DFT results

Task: estimate the PET-MAD-S 1.6 (machine-learned potential) result for Be2Mn (P63/mmc).
Answer: volume of the conventional unit cell 97.79 Å³ and number of formula units Z 4